| Crystal | System | Method | Remark | (-/0) acceptor level above the valence band [eV] | (-/0) acceptor level below the conduction band [eV] |
|---|---|---|---|---|---|
| α-calcium difluoride | La_Ca–La_Ca pair | HSE06 | the host may rearrange around La_Ca–La_Ca(-1) | 8.56 | 0.89 |